DFT results

With r2SCAN+rVV10 with HSE06 band edges, we obtain for the CaCrO4(100)/GaS(0001) heterointerface a valence band offset Ev(film) − Ev(substrate) of -2.49 eV and a conduction band offset Ec(film) − Ec(substrate) of -1.21 eV.
With PET-OMat-S+D3(BJ) (machine-learned potential), we obtain for monoclinic Ag2CO3 ([001]–[010] shear strain: +0.75%) a softest optical mode frequency at q = 0 (negative if unstable) of 16.93 1/cm.